First-principles data

DFT-r2SCAN gives holes trapped by the film itself in a-Si2N2O (mean over sites) (remark: the same calculation in HSE06 failed its lab check in oxides; a learned potential made the glass; only 3 of 6 sites gave a value) an E(+/2+) - E_VBM of -1.07 eV and an E(0/2+) - E_VBM of -0.51 eV.
r2SCAN+rVV10 with HSE06 band edges gives Si_Se in tetragonal SiSe2 (I-42d) an E(2−/−) - E_VBM of 2.95 eV and an E_CBM - E(2−/−) of 0.32 eV.
DD-RSH-CAM predicts that S vacancy in LaGaOS2 (Pbcm) (site 4d at 0.34 0.51 0.25) (remark: further charges may be stable) has an E(0/2+) - E_VBM of 1.89 eV and an E_CBM - E(0/2+) of 1.53 eV.
DFT-HSE06 gives P on Si's site next to a vacancy of N in β-Si3N4 (P63/m) (remark: P_Si–v_N can rearrange into a lower defect) an E(0/2+) - E_VBM of 1.74 eV, an E_CBM - E(0/2+) of 4.04 eV, an E(3−/0) - E_VBM of 4.23 eV and an E_CBM - E(3−/0) of 1.55 eV.
r2SCAN with HSE06 band edges predicts that Co_Nb in ferroelectric LiNbO3 (R3c) (remark: further charges may be stable) has an E(0/+) - E_VBM of 1.61 eV and an E_CBM - E(0/+) of 3.42 eV.
DFT-HSE06 gives interstitial H in K3Ag3As2 (R-3m) an E(−/+) - E_VBM of 1.26 eV and an E_CBM - E(−/+) of 0.38 eV.
DFT-HSE06 gives Ge on Se's site in Mg2GeSe4 (Pnma) (site 8d at 0.17 0.52 0.25) an E(2+/3+) - E_VBM of 0.14 eV, an E_CBM - E(2+/3+) of 2.29 eV, an E(0/2+) - E_VBM of 1.22 eV, an E_CBM - E(0/2+) of 1.21 eV, an E(−/0) - E_VBM of 1.96 eV and an E_CBM - E(−/0) of 0.46 eV.
DD-RSH-CAM predicts that S vacancy in MgCd4S5 (R3m) (site 3a at 0 0 0.15) has an E(0/2+) - E_VBM of 1.76 eV and an E_CBM - E(0/2+) of 1.29 eV.
DFT-r2SCAN gives Sn on C's site next to Sn on C's site in C (Fd-3m) (remark: Sn_C–Sn_C(0) may not be converged; Sn_C–Sn_C(-2) may not be converged) an E(2−/0) - E_VBM of 3.86 eV.
DD-RSH-CAM gives Se vacancy in AgMgGaSe3 (Cm) (site 2a at 0.5 0 0.72) an E(0/2+) - E_VBM of 0.64 eV and an E_CBM - E(0/2+) of 1.21 eV.
DFT-HSE06 predicts that interstitial S in YIn3S6 (P21/m) has an E(0/2+) - E_VBM of 0.84 eV and an E_CBM - E(0/2+) of 1.14 eV.
DFT-HSE06 predicts that interstitial Al in AlN (Fm-3m) has an E(2+/3+) - E_VBM of 3.01 eV, an E_CBM - E(2+/3+) of 3.05 eV, an E(+/2+) - E_VBM of 3.82 eV, an E_CBM - E(+/2+) of 2.24 eV, an E(−/+) - E_VBM of 5.00 eV and an E_CBM - E(−/+) of 1.06 eV.
DFT-HSE06 gives V_F in monoclinic SrSc2F8 (C2/m) (site 4i at 0.39 0 0.22) an E(0/+) - E_VBM of 7.31 eV, an E_CBM - E(0/+) of 0.79 eV, an E(−/0) - E_VBM of 8.07 eV and an E_CBM - E(−/0) of 0.03 eV.
r2SCAN+rVV10 with HSE06 band edges predicts that S vacancy in Ca2Sb2S5 (P21/c) (site 4e at 0.5 0.01 0.65) (remark: further charges may be stable) has an E(0/2+) - E_VBM of 0.76 eV and an E_CBM - E(0/2+) of 1.39 eV.
r2SCAN with HSE06 band edges predicts that N_S in rhombohedral Au3SbS3 (R3c) has an E(−/0) - E_VBM of 0.82 eV and an E_CBM - E(−/0) of 1.19 eV.
r2SCAN with HSE06 band edges predicts that V_H in orthorhombic Cs4Mg3H10 (Cmce) (site 8f at 0 0.26 0.35) has an E(0/+) - E_VBM of 2.73 eV, an E_CBM - E(0/+) of 1.54 eV, an E(−/0) - E_VBM of 3.92 eV and an E_CBM - E(−/0) of 0.35 eV.
DD-RSH-CAM gives C_P in tetragonal Zn2SnSiP4 (I-4) an E(−/0) - E_VBM of 0.04 eV and an E_CBM - E(−/0) of 1.99 eV.
DFT-HSE06 predicts that Tm_Hg in monoclinic HgZn2Se3 (Cc) (remark: 4f levels left out) has an E(0/+) - E_VBM of 1.44 eV and an E_CBM - E(0/+) of 0.00 eV.
DFT-HSE06 gives O_F in monoclinic LiAuF4 (C2/c) (site 8f at 0.11 0.1 0.68) an E(0/+) - E_VBM of 0.47 eV, an E_CBM - E(0/+) of 3.87 eV, an E(−/0) - E_VBM of 3.81 eV and an E_CBM - E(−/0) of 0.53 eV.
r2SCAN with HSE06 band edges predicts that F_S in monoclinic Sr2Bi2O2S3 (C2/m) (site 4i at 0.37 0 0.29) (remark: further charges may be stable) has an E(−/+) - E_VBM of 1.38 eV and an E_CBM - E(−/+) of 0.70 eV.
r2SCAN+rVV10 with HSE06 band edges predicts that Al_Si in monoclinic Ac3Si2S8I (C2/c) (remark: further charges may be stable) has an E(−/+) - E_VBM of 0.86 eV and an E_CBM - E(−/+) of 3.14 eV.
DD-RSH-CAM gives Ru_i in rhombohedral Pb2ZrTiO6 (R3m) (remark: further charges may be stable) an E(3+/4+) - E_VBM of 1.53 eV, an E_CBM - E(3+/4+) of 2.83 eV, an E(2+/3+) - E_VBM of 1.68 eV, an E_CBM - E(2+/3+) of 2.68 eV, an E(+/2+) - E_VBM of 2.58 eV and an E_CBM - E(+/2+) of 1.78 eV.
DFT-HSE06 predicts that N_O in triclinic MgGe2O5 (P-1) (site 2i at 0.41 0.2 0.0) (remark: further charges may be stable) has an E(+/3+) - E_VBM of 0.96 eV, an E_CBM - E(+/3+) of 3.70 eV, an E(0/+) - E_VBM of 1.93 eV, an E_CBM - E(0/+) of 2.73 eV, an E(−/0) - E_VBM of 2.46 eV and an E_CBM - E(−/0) of 2.20 eV.
DFT-HSE06 gives N_Te in tetragonal CuInTe2 (I-42d) an E(−/0) - E_VBM of 0.04 eV and an E_CBM - E(−/0) of 0.98 eV.